DFT results

Q: What does r²SCAN+rVV10 give for a MoB (001) [I4₁/amd]/ZnF₂ (100) [P4₂/mnm] junction?
A: The shortest distance across is 2.15 Å and the interface dipole is -1.22 eV.

Q: What does r²SCAN+rVV10 give for trigonal AsCl₆KPb (space group P312)?
A: The mean electron effective mass is 0.92 m_e.

Q: What does r2SCAN give for orthorhombic Bi₃O₇Ta (space group C222₁)?
A: The calculated band gap is 2.8 eV.

Q: What does r2SCAN give for tetragonal Ag₂MnS₄Sn (space group I4̄2m)?
A: The field gradient Vzz (Ag) is -4.64 ×10²¹ V/m², the field gradient's asymmetry (Ag) is 0.00, the field gradient Vzz (Mn) is 2.31 ×10²¹ V/m², the field gradient's asymmetry (Mn) is 0.01, the quadrupole coupling size (Mn) is 18.4 MHz and the highest NQR line (Mn) is 5.52 MHz.

Q: What does r2SCAN give for cubic CIn₂Ti₆ (space group Fm3̄m)?
A: The formation energy is -0.4 eV/atom.

Task: estimate the r2SCAN result for triclinic InAsO₄·H₂O (space group P1̄).
Answer: nearest neighbours (H–O) 0.98 Å, nearest neighbours (As–O) 1.66 Å and nearest neighbours (In–O) 2.09 Å

Task: estimate the r2SCAN result for ZnP3O9 (space group Cc).
Answer: states at the Fermi level per eV per atom of its element (Zn 3d) 0.23, states at the Fermi level per eV per atom of its element (P 3p) 0.012 and states at the Fermi level per eV per atom of its element (O 2p) 0.36

Q: What does r²SCAN+rVV10 give for K2AuAsS4 (space group P21/m) (remark: without LO-TO splitting)?
A: The highest zone-center phonon frequency is 450 cm-1.

Task: estimate the r2SCAN result for neutral V_{Ga} in triclinic AlGaHgS₃Se (space group P1) (35-site supercell).
Answer: net spin moment of the cell 1 μB and largest spin moment on one atom 0.398 μB

Q: What does r2SCAN give for Sr8Pd3Ag2 (space group Cmmm)?
A: The mean Bader basin volume (Sr) is 24.8 Å³, the mean Bader basin volume (Pd) is 43.9 Å³ and the mean Bader basin volume (Ag) is 55.6 Å³.

Task: estimate the HSE06 result for a (010)-oriented surface of orthorhombic GaIn₂N₅Sc₂ (space group Immm) (6.8 Å thick film).
Answer: surface electron affinity 3.0 eV

Q: What does the Boltzmann equation for a metal (r²SCAN, scaled by Ziman's formula, with PBEsol's spin-orbit correction) give for antiperovskite CSnY₃?
A: The phonon-limited resistivity at 77 K by Ziman's formula in r2SCAN, with any correction for spin-orbit coupling is 5.07 μΩ cm.

Q: What does r²SCAN+U+rVV10 give for NH4Fe(HCO2)Cl2 (space group C2/c)?
A: The field gradient Vzz (C) is 4.37 ×10²¹ V/m², the field gradient's asymmetry (C) is 0.68, the field gradient Vzz (O) is -11.3 ×10²¹ V/m², the field gradient's asymmetry (O) is 0.74, the quadrupole coupling size (O) is 7.00 MHz and the highest NQR line (O) is 1.93 MHz.

Q: What does r2SCAN give for orthorhombic Ga₂Ge₃Yb (space group Cmc2₁)?
A: The absorption of a small sphere in water (400 to 700 nm) is 6.1 μm²/μm³ and the absorption of a small sphere in water (700 to 1350 nm) is 2.9 μm²/μm³.

Q: What does r²SCAN+rVV10 with HSE06 band edges give for P-4m2 InGaP2(112) [zincblende (110)] on P-4m2 AlGaAs2(100) [zincblende (110)], fit 3 (remark: not checked against measurements)?
A: The valence offset (film less substrate) is -0.13 eV and the conduction offset (film less substrate) is -0.10 eV.

Task: estimate the r2SCAN result for tetragonal GaO₆SbTi (space group P4₂nm).
Answer: shear modulus 114 GPa, Young's modulus 291 GPa, Poisson ratio 0.28, density 5.81 g/cm³, hydrostatic bulk modulus 218 GPa and universal anisotropy index 1.2

Q: What does r²SCAN+rVV10 give for monoclinic IrO₆Pt₂ (space group C2/m)?
A: The exfoliation energy is 27.8 meV/Å², the exfoliation energy is 78 meV/atom and the exfoliation energy from a better stacking is 28.9 meV/Å².

Q: What does r2SCAN give for hexagonal Ir₂Sc₃Zn₃ (space group P6̄2m)?
A: The field gradient Vzz (Sc) is 5.37 ×10²¹ V/m², the field gradient's asymmetry (Sc) is 0.17, the quadrupole coupling size (Sc) is 28.6 MHz, the highest NQR line (Sc) is 6.11 MHz, the field gradient Vzz (Zn) is 6.85 ×10²¹ V/m² and the field gradient's asymmetry (Zn) is 0.32.

Q: What does r2SCAN give for triclinic Cs₄Ge₂O₇Pd (space group P1̄)?
A: The electron density of states mass is 4.1 m_e, the effective density of conduction states at 300 K is 2.1e+20 per cm³, the distance to the next conduction band is 0.64 eV, the hole mass is 17 m_e, the hole density of states mass is 13 m_e and the effective density of valence states at 300 K is 1.2e+21 per cm³.

Q: What does r2SCAN give for a (011̄8)-oriented surface of rhombohedral BaNiO₃ (space group R3̄m) (without spin polarization)?
A: The surface energy is 1.3 J/m2.

Q: What does r2SCAN give for YTi4Rh5 (space group P4/mmm)?
A: The colour CIELAB (L*) is 73, the colour CIELAB (a*) is 3, the colour CIELAB (b*) is -3 and the colour CIELAB (C*) is 4.

Task: estimate the r²SCAN+rVV10 result for amorphous Li₂O-SiO₂-B₂O₃-Al₂O₃ (26.9 mol% Li₂O, 20.8 mol% B₂O₃ and 6.2 mol% Al₂O₃, balance SiO₂) (remark: a learned potential made the glass).
Answer: longitudinal speed of sound 5.49 km/s and transverse speed of sound 3.18 km/s

Task: estimate the r²SCAN+rVV10 and r²SCAN result for triclinic Be₂(BO₃)(OH)·H₂O (space group P1).
Answer: largest longitudinal e 0.66 C/m², largest longitudinal d 7.2 pC/N, largest shear d 15.2 pC/N, size of hydrostatic d 5.2 pC/N, largest longitudinal g 145 mV m/N and largest thickness coupling k2 5.1 %

Q: What does r²SCAN+rVV10 give for orthorhombic AcAgPb₂S₄ (space group Cmcm)?
A: The field gradient Vzz (Ag) is -3.61 ×10²¹ V/m², the field gradient's asymmetry (Ag) is 0.98, the field gradient Vzz (Pb) is -2.03 ×10²¹ V/m², the field gradient's asymmetry (Pb) is 0.27, the field gradient Vzz (Ac) is -26.9 ×10²¹ V/m² and the field gradient's asymmetry (Ac) is 0.37.